{"compound": "BaRuO5", "space_group": "R-3c", "system": "99Ru Mössbauer spectrum", "method": "r2SCAN", "δ(Ru) relative to metallic Ru [mm/s]": 0.96, "Ru quadrupole interaction eQV_zz [mm/s]": -1.47, "EFG V_zz (Ru) [×10²¹ V/m²]": -18.9, "EFG asymmetry (Ru)": 0.01}
{"compound": "BaNbRuAs2", "space_group": "I-4m2, #119", "system": "recoil-free γ-ray resonance absorption by ruthenium-99", "method": "r2SCAN", "δ(Ru) relative to metallic Ru [mm/s]": -0.50, "Ru quadrupole interaction eQV_zz [mm/s]": 0.64, "EFG V_zz (Ru) [×10²¹ V/m²]": 8.30, "EFG asymmetry (Ru)": 0.00}
{"compound": "RuIr", "space_group": "Pmma, #51", "system": "recoil-free γ-ray resonance absorption by ruthenium-99", "method": "r2SCAN", "δ(Ru) relative to metallic Ru [mm/s]": -0.14, "Ru quadrupole interaction eQV_zz [mm/s]": 0.02, "EFG V_zz (Ru) [×10²¹ V/m²]": 0.30, "EFG asymmetry (Ru)": 0.71}
{"compound": "Sc3RuAl3Si2", "space_group": "P-62m, #189", "system": "recoil-free γ-ray resonance absorption by ruthenium-99", "method": "r2SCAN", "δ(Ru) relative to metallic Ru [mm/s]": -0.17, "Ru quadrupole interaction eQV_zz [mm/s]": 0.13, "EFG V_zz (Ru) [×10²¹ V/m²]": 1.65, "EFG asymmetry (Ru)": 0.00}
{"compound": "Ca2RuGa", "space_group": "R3m, #160", "system": "recoil-free γ-ray resonance absorption by ruthenium-99", "method": "r2SCAN+rVV10", "δ(Ru) relative to metallic Ru [mm/s]": -0.10}
{"compound": "CaRuVO6", "space_group": "P-31c", "system": "99Ru Mössbauer spectrum", "method": "r2SCAN", "δ(Ru) relative to metallic Ru [mm/s]": 0.06, "Ru quadrupole interaction eQV_zz [mm/s]": 0.11, "EFG V_zz (Ru) [×10²¹ V/m²]": 1.46, "EFG asymmetry (Ru)": 0.16}
{"compound": "TlMnRuO6", "space_group": "P312, #149", "system": "recoil-free γ-ray resonance absorption by ruthenium-99", "method": "r2SCAN", "δ(Ru) relative to metallic Ru [mm/s]": 0.08, "Ru quadrupole interaction eQV_zz [mm/s]": 0.15, "EFG V_zz (Ru) [×10²¹ V/m²]": 1.90, "EFG asymmetry (Ru)": 0.90}
{"compound": "YSc2Ru", "space_group": "Cmcm, #63", "system": "recoil-free γ-ray resonance absorption by ruthenium-99", "method": "r2SCAN", "δ(Ru) relative to metallic Ru [mm/s]": 0.29, "Ru quadrupole interaction eQV_zz [mm/s]": 0.39, "EFG V_zz (Ru) [×10²¹ V/m²]": 5.08, "EFG asymmetry (Ru)": 0.44}